r2SCAN+rVV10 run on SeTe (I4/m) finished: electron occupation of the 5s subshell per tellurium atom = 1.9, barycentre of the filled part of the Te 5s band referenced to the Fermi energy = -11.27 eV, electron occupation of the 5p subshell per tellurium atom = 3.7, barycentre of the filled part of the Te 5p band referenced to the Fermi energy = -3.27 eV, electron occupation of the 4p subshell per selenium atom = 4.3, barycentre of the filled part of the Se 4p band referenced to the Fermi energy = -3.39 eV
r2SCAN run on GeSb7Zr4 (Pm) finished: electron occupation of the 5s subshell per antimony atom = 1.6, barycentre of the filled part of the Sb 5s band referenced to the Fermi energy = -9.58 eV, electron occupation of the 5p subshell per antimony atom = 3.4, barycentre of the filled part of the Sb 5p band referenced to the Fermi energy = -3.17 eV
r2SCAN+rVV10 run on C12H16CdN2O10 (P-1) finished: electron occupation of the 2p subshell per nitrogen atom = 3.6, N 2p-band center vs. VBM (occupied states) = -4.46 eV, electron occupation of the 1s subshell per hydrogen atom = 0.5, H 1s-band center vs. VBM (occupied states) = -6.77 eV, electron occupation of the 4d subshell per cadmium atom = 10, Cd 4d-band center vs. VBM (occupied states) = -6.25 eV
r2SCAN run on Cd5ZnO6 (C2/m) finished: electron occupation of the 4d subshell per cadmium atom = 9.9, Cd 4d-band center vs. VBM (occupied states) = -6.88 eV, electron occupation of the 3d subshell per zinc atom = 10, Zn 3d-band center vs. VBM (occupied states) = -4.77 eV, electron occupation of the 2p subshell per oxygen atom = 5.3, O 2p-band center vs. VBM (occupied states) = -2.29 eV